1. orthorhombic CsPbBr3: r²SCAN cell length a 9.853 Å, lattice parameter b 4.611 Å, c lattice constant 16.94 Å, crystal density 5.003 g/cm^3, mean nearest-neighbour (NN) spacing 3.116 Å, mean interatomic distance between cesium and its 9 nearest neighbouring atoms 3.772 Å; vs lab value: a = 5.874 Å (perovskite, on the paper's own axes), density 4.86 g/cm³ (orthorhombic)